Compound & Symmetry & Method & Result \\
\hline
Na2LiAlH6 & Fm-3m & DFT (r2SCAN) & Al–H nearest-neighbor distance 1.74 Å; Li–H nearest-neighbor distance 1.91 Å; Na–H nearest-neighbor distance 2.58 Å \\
AgCl$_6$RbSc & C2, monoclinic & r²SCAN+rVV10 & Sc–Cl nearest-neighbor distance 2.41 Å; Ag–Cl nearest-neighbor distance 2.46 Å; Rb–Cl nearest-neighbor distance 3.22 Å \\
T′-phase neodymium copper oxide & - & DFT (r2SCAN) & Cu–O nearest-neighbor distance 1.97 Å; Nd–O nearest-neighbor distance 2.33 Å \\
Co$_2$LaNi$_3$ & Cmmm, orthorhombic & DFT (r2SCAN) & smallest cobalt–cobalt separation d$_{min}$ 2.40 Å; Co–Ni nearest-neighbor distance 2.40 Å; La–Ni nearest-neighbor distance 2.89 Å \\
MnO$_4$Pb$_2$ & P$\bar{4}$2$_1$c, tetragonal & r²SCAN+U & Mn–O nearest-neighbor distance 1.89 Å; Pb–O nearest-neighbor distance 2.21 Å \\
AsGeNi$_2$Sr & I4mm, tetragonal & DFT (r2SCAN) & Ni–Ge nearest-neighbor distance 2.35 Å; Ni–As nearest-neighbor distance 2.36 Å; Sr–As nearest-neighbor distance 3.26 Å \\
CoCuLaP$_2$ & I$\bar{4}$m2, tetragonal & DFT (r2SCAN) & Co–P nearest-neighbor distance 2.31 Å; Cu–P nearest-neighbor distance 2.31 Å; La–P nearest-neighbor distance 3.13 Å \\
LiBaAs & P-6m2 & r²SCAN+rVV10 & Li–As nearest-neighbor distance 2.60 Å; Li–Ba nearest-neighbor distance 3.46 Å \\
AlSnY$_2$ & Amm2, orthorhombic & DFT (r2SCAN) & Al–Sn nearest-neighbor distance 2.77 Å; Y–Al nearest-neighbor distance 3.10 Å \\
Au$_3$Yb & Pmmn, orthorhombic & DFT (r2SCAN) & smallest gold–gold separation d$_{min}$ 2.95 Å; Yb–Au nearest-neighbor distance 2.99 Å \\
Ba2Pt3RuO12 & R-3m & DFT (r2SCAN) & Ru–O nearest-neighbor distance 1.88 Å; Pt–O nearest-neighbor distance 1.95 Å; Ba–O nearest-neighbor distance 2.82 Å \\
Ga$_3$Pd$_2$Zr$_2$ & C2/m, monoclinic & DFT (r2SCAN) & smallest gallium–gallium separation d$_{min}$ 2.52 Å; Pd–Ga nearest-neighbor distance 2.52 Å; Zr–Pd nearest-neighbor distance 2.86 Å \\